DFT results

Formula  Symmetry  System  Method  Remark  Result
sapphire (aluminum(III) oxide)  -  H–Mg defect pair (H_i–Mg_Al)  DFT-HSE06  -  metastable (-1/-2) level relative to the valence band maximum 5.34 eV; metastable (-1/-2) level's depth below the conduction band minimum 2.77 eV
bixbyite In2O3  Ia-3  C on O's site next to interstitial H  DFT-r2SCAN  C_O–H_i(+7) may not be converged  metastable (+7/+6) level relative to the valence band maximum 0.30 eV
anatase TiO2  I41/amd  N on O's site next to N on O's site  DFT-r2SCAN  a level of N_O–N_O may be missing  metastable (+5/+4) level relative to the valence band maximum -0.25 eV; metastable (+4/+3) level relative to the valence band maximum 2.01 eV; metastable (+3/+2) level relative to the valence band maximum 1.57 eV; metastable (+2/+1) level relative to the valence band maximum 2.56 eV; metastable (+1/0) level relative to the valence band maximum 2.40 eV; metastable (0/-1) level relative to the valence band maximum 2.52 eV
ZrSiO4  I41/amd  P on Si's site next to P on Si's site  DFT-HSE06  some electrons of P_Si–P_Si(-4) may be the host's own; P_Si–P_Si(-4) may not be converged  metastable (-3/-4) level relative to the valence band maximum 6.05 eV; metastable (-3/-4) level's depth below the conduction band minimum 0.40 eV
cubic Y2O3  Ia-3  Ge on Y's site next to Si on Y's site  DFT-HSE06  -  metastable (-1/-2) level relative to the valence band maximum 4.74 eV; metastable (-1/-2) level's depth below the conduction band minimum 0.91 eV
α-quartz silicon(IV) oxide  P3_221  vacancy–Hf defect pair (VSi–HfSi)  DFT-r2SCAN  Hf_Si–v_Si(-4) can rearrange into a lower defect; Hf_Si–v_Si(-4) has rearranged away from the named sites; Hf_Si–v_Si(-4) may not be converged; Hf_Si–v_Si can rearrange into a lower defect  metastable (-3/-4) level relative to the valence band maximum 4.96 eV
c-boron nitride  -  H–H defect pair (H_i–H_i)  DFT-r2SCAN  -  metastable (+2/+1) level relative to the valence band maximum 2.33 eV; metastable (+1/0) level relative to the valence band maximum 0.42 eV
indium monophosphide  -  C–Be defect pair (CP–BeIn)  DFT-HSE06  Be_In–C_P(+3) has rearranged away from the named sites  metastable (+3/+2) level relative to the valence band maximum 0.35 eV; metastable (+3/+2) level's depth below the conduction band minimum 1.00 eV
ordered Hf0.5Zr0.5O2  Pc  W–Sr defect pair (WHf–SrHf), long-range-ordered alloy  DFT-r2SCAN  -  metastable (+1/0) level relative to the valence band maximum 0.15 eV; metastable (-3/-4) level relative to the valence band maximum 4.29 eV
α-quartz germanium(IV) oxide  -  vacancy–Si defect pair (VO–SiGe)  DFT-HSE06  Si_Ge–v_O(+2) may not be converged  metastable (+2/+1) level relative to the valence band maximum 3.22 eV; metastable (+2/+1) level's depth below the conduction band minimum 2.25 eV
α-SnO  P4/nmm  Ga on Sn's site next to N on O's site  DFT-r2SCAN  -  metastable (0/-1) level relative to the valence band maximum 0.33 eV; metastable (-1/-2) level relative to the valence band maximum 0.45 eV
m-hafnium(IV) oxide  -  Cu at an interstitial site (Cu_i)  DFT-r2SCAN  -  metastable (+1/0) level relative to the valence band maximum 4.15 eV; metastable (0/-1) level relative to the valence band maximum 3.88 eV
beta-gallium sesquioxide  C2/m  C–Al defect pair (CO–AlGa)  DFT-r2SCAN  -  metastable (+1/0) level relative to the valence band maximum 1.40 eV
cubic Sc2O3  Ia-3  vacancy of O next to a vacancy of Sc  DFT-r2SCAN  the host may rearrange around v_O–v_Sc(+2)  metastable (+2/+1) level relative to the valence band maximum 0.83 eV
gallium mononitride  -  Sn–F defect pair (SnGa–FN)  DFT-r2SCAN  -  metastable (+3/+2) level relative to the valence band maximum 0.73 eV; metastable (+2/+1) level relative to the valence band maximum 0.63 eV
zinc-blende CdTe  F-43m  vacancy of Cd next to a vacancy of Cd  DFT-HSE06  v_Cd–v_Cd can rearrange into a lower defect  metastable (-1/-2) level relative to the valence band maximum 0.47 eV; metastable (-1/-2) level's depth below the conduction band minimum 1.04 eV
indium gallium zinc oxide  P2/m  vacancy–Al defect pair (VIn–AlGa), long-range-ordered alloy  DFT-r2SCAN  Al_Ga–v_In(-2) can rearrange into a lower defect; Al_Ga–v_In can rearrange into a lower defect  metastable (-1/-2) level relative to the valence band maximum 0.42 eV
monoclinic ZrO2  P21/c  C on O's site next to C on O's site  DFT-HSE06  C_O–C_O(+6) may not be converged; a level of C_O–C_O may be missing  metastable (+7/+6) level relative to the valence band maximum 0.36 eV; metastable (+7/+6) level's depth below the conduction band minimum 4.84 eV; metastable (+6/+5) level relative to the valence band maximum 2.42 eV; metastable (+6/+5) level's depth below the conduction band minimum 2.79 eV
wurtzite AlN  P63mc  C on N's site  DFT-HSE06  -  metastable (+3/+2) level relative to the valence band maximum 0.47 eV; metastable (+3/+2) level's depth below the conduction band minimum 5.12 eV
wurtzite beryllium monoxide  P6_3mc  H at an interstitial site (H_i)  DFT-HSE06  -  metastable (+1/0) level relative to the valence band maximum 6.24 eV; metastable (+1/0) level's depth below the conduction band minimum 3.33 eV; metastable (0/-1) level relative to the valence band maximum 4.77 eV; metastable (0/-1) level's depth below the conduction band minimum 4.81 eV
hafnon (hafnium(IV) silicate)  -  H–Si defect pair (H_i–Si_Hf)  DFT-r2SCAN  -  metastable (+1/0) level relative to the valence band maximum 3.54 eV; metastable (0/-1) level relative to the valence band maximum 2.66 eV; metastable (-1/-2) level relative to the valence band maximum 6.24 eV